Calculated properties

Formula	Symmetry	Method	Result
trigonal BiSrSbO6	P312	hybrid DFT (HSE06)	cell volume 137.0 Å³; number of atoms in the cell 9
VAu4	C2/m	DFT (r2SCAN)	cell volume (Z = 2) 170.1 Å³